Simulation summary

Compound, Symmetry, Case, Functional, Remark, Net magnetic moment [μB per atom]
orthorhombic FeNb4C2, Cmcm, -, r2SCAN meta-GGA, -, 0.24
tetragonal Au3PtPd12, P4/mmm, -, r2SCAN meta-GGA, -, 0.27
orthorhombic ZnPtBa, Pnma, -, r2SCAN meta-GGA, -, 0.00
YbAu3, Pmmn, -, r2SCAN meta-GGA, -, 0.00
tetragonal AgFeZr4, P4/mcc, -, r2SCAN meta-GGA, -, 0.00
orthorhombic NpLi2O4, Pnma, -, r2SCAN+U, -, 0.00
monoclinic CuGeF4, C2/c, -, PBE0, -, 0.17
orthorhombic VSc3O4Br4, Fmm2, 1.5 GPa, HSE06+D3(BJ), -, 0.17
tetragonal Mn2BaSb2, I4/mmm, -, PBE+U, in its own antiferromagnetic order, 0.00
CrB-type CaSi, -, -, DFT (PBEsol), -, 0.00
triclinic NbCuO3F, P-1, -, r2SCANh, -, 0.00
cubic Ti12SiO4N12, I-43m, -, r2SCAN meta-GGA, -, 0.00